tetragonal Fe2B [I4/mcm]; r2SCAN+D4; net magnetic moment per f.u. 4.60 μB
Th-Au-Zn compound ThAu$_2$Zn$_2$ [I4/mmm]; GGA-PBEsol; net magnetic moment per f.u. 0.00 μB